1. Cs2NiBr5 (I4mm), (100) surface, 15.0 Å film: DFT (PBEsol) surface IP 5.79 eV
2. OsSm3O7 (Cmcm, orthorhombic), (001) facet, top layer 2 O, then SmOs, from the bulk band edges: DFT (r2SCAN) (remark: 4f levels left out) surface IP 5.31 eV
3. TlCuO (I-4m2), (110) surface: r²SCAN+U surface IP 4.41 eV
4. ordered MgSe0.2S0.8 (I4/mmm, tetragonal), (001) facet, top layer MgSe, then MgS, from the bulk band edges: hybrid DFT (HSE06) surface IP 6.14 eV